Simulation summary

1. ordered Ta$_{0.5}$Nb$_{0.5}$Sb in Imm2: DFT-PBE conventional cell volume 174.0 Å³, number of atoms in the cell 8
2. Ge1 H3 K1 in P2$_{1}$/m: DFT (LDA) conventional cell volume (10 atoms) 145.3 Å³, volume per atom 14.53 Å³